Computed values

HSE06 with spin–orbit coupling gives holes in KGaH$_{2}$ (Cmcm) a highest power factor over relaxation time (300 K) of 61 ×10¹⁰ W/(m K² s), a highest power factor over relaxation time (600 K) of 86 ×10¹⁰ W/(m K² s) and a highest power factor over relaxation time (900 K) of 100 ×10¹⁰ W/(m K² s).